First-principles data

NdOs2B2 in Fddd | r²SCAN | bulk modulus B: 206 GPa
Bi8Te3 in #166 | r²SCAN+rVV10 | bulk modulus B: 35 GPa
CuBe3AlO5 in #160 | r²SCAN | bulk modulus B: 210 GPa
Sc4CoNi2Ir in R-3m | r²SCAN | bulk modulus B: 121 GPa
BaMg5Bi4 in #164 | r²SCAN+rVV10 | bulk modulus B: 39 GPa
PoSe2 in #12 | HSE06+D3(BJ) | bulk modulus B: 41 GPa
Pb5CdSe3Te3 in #156 | PBEsol0 | bulk modulus B: 54 GPa
KBaAsO4 in #62 | r²SCAN | bulk modulus B: 53 GPa
NaLaRuH6 in #216 | PBEsol | bulk modulus B: 63 GPa
Sc4Ta3C7 in #166 | r²SCAN | bulk modulus B: 229 GPa
Ni10ZnP3 in P-3m1 | r²SCAN | bulk modulus B: 210 GPa
CsNa2TlCl4 in #10 | HSE06 | bulk modulus B: 19 GPa
Nb4GeSiN2 in #187 | PBEsol | bulk modulus B: 219 GPa
Mg2TaN3 in #36 | PBEsol | bulk modulus B: 123 GPa
caesium auride oxide in #194 | r²SCAN+rVV10 | bulk modulus B: 14 GPa
ordered Cu5Al0.5In0.5 in #189, SL with (m, n) = (1, 1) | MACE-MPA-0 (machine-learned potential) | bulk modulus B: 123 GPa
V3MoC4 in P4/mmm | r²SCAN | bulk modulus B: 326 GPa
NaP4N7 in C2/c | r²SCAN | bulk modulus B: 116 GPa
GeSi5 in #51 | r²SCAN+rVV10 | bulk modulus B: 95 GPa
U4Ir7Be6 in #229 | r²SCAN | bulk modulus B: 155 GPa
Zn3BeSe4 in P-43m | r²SCAN | bulk modulus B: 68 GPa
La3Mg3Pt2Cu in #189 | r²SCAN | bulk modulus B: 68 GPa
MgHfRh2 in P4/mmm | r²SCAN | bulk modulus B: 153 GPa
Hf2Co6B in #225 | r²SCAN | bulk modulus B: 222 GPa